- BaNdInO4 (P21/c): DFT (r2SCAN) elastic stiffness constant C44 43.6 GPa, elastic stiffness constant C55 56.6 GPa, elastic stiffness constant C66 33.5 GPa, elastic stiffness constant C15 -4.1 GPa, elastic stiffness constant C25 3.8 GPa, elastic stiffness constant C35 16.8 GPa